Calculated properties

| Compound | Space group | Case | Method | Result |
|---|---|---|---|---|
| CuMgS<sub>2</sub>O<sub>8</sub> | P2<sub>1</sub>/c, monoclinic | 600 K | r2SCAN | cubic-to-harmonic force ratio in percent at classical thermal displacements 18; percent 4-phonon contribution to τ⁻¹ of heat-carrying phonons 25; 100 × κ<sub>C</sub>/(κ<sub>P</sub> + κ<sub>C</sub>) 27 |
| C<sub>14</sub>H<sub>8</sub>O<sub>3</sub> | C2/c, monoclinic | - | r²SCAN+rVV10 | E above hull 193 meV/atom; cohesive energy (E<sub>coh</sub>) 5.62 eV atom⁻¹; density 1.62 g/cc |
| Co3Ga2Ge | Cmmm | - | r2SCAN | Bader partial charge averaged over Co sites -0.27 e; Bader partial charge averaged over Ga sites 0.37 e; Bader partial charge averaged over Ge sites 0.07 e |
| C<sub>15</sub>H<sub>9</sub>BrClN<sub>2</sub>O<sub>3</sub>Re | P-1, triclinic | - | r²SCAN+rVV10 | E(VB) − E(VB−1) 0.00 eV |